| Compound | Space group | System | Method | Remark | Result |
|---|---|---|---|---|---|
| PbBeF4 (lead fluoroberyllate) | Pnma | - | r²SCAN + spin-orbit coupling | - | valence-band spin splitting 0.00 meV; valence-band linear Rashba/Dresselhaus spin-splitting coefficient 0.00 eV Å; spin splitting of the conduction band 0.00 meV; conduction-band spin-splitting coefficient α 0.00 eV Å |
| Sc2InSe (10-10) | P63/mmc | top layer In (out of Sc2In), then 2 Sc (out of Sc2In) and 2 Se | r2SCAN | - | surface energy 0.71 J m⁻² |
| Ca2AgTaO6 | P21/m | - | r²SCAN + spin-orbit coupling | The undoped crystal's own electrons and holes change the coefficient by 10 μV/K or more up to 10¹⁸ per cm³ at 600 K and up to 10¹⁹ at 900 K, and the second set's often at heavier doping and lower temperature too. Those values, of which some even have their sign reversed, hang on the gap, and on giving electrons and holes the same relaxation time. r2SCAN usually makes a gap too narrow. HSE06 gives these bands a gap of 1.67 eV | 600 K conductivity-to-relaxation-time ratio (undoped) 0.0041 ×10¹⁸ per Ω m s; 900 K conductivity-to-relaxation-time ratio (undoped) 0.10 ×10¹⁸ per Ω m s |
| Ca2Ni6BP | R-3m | - | r2SCAN | - | plasma frequency 2.52 eV; √⟨v_F²⟩ 2.29 ×10⁵ m/s; λ × ρ_0 19.9 ×10⁻¹⁶ Ω m²; smallest intraband plasma frequency 2.47 eV; max. plasma freq. 2.55 eV; ρ_0λ along the best axis 19.3 ×10⁻¹⁶ Ω m² |